First-principles data

r2SCAN predicts that elpasolite Cs2KLuF6 has a density of states effective mass for electrons of 0.47 m_0, a NC (300 K) of 8.1e+18 cm⁻³, an energy offset of the second conduction band from the first of 1.13 eV and an energy separation ΔE to the next valence band of 0.00 eV.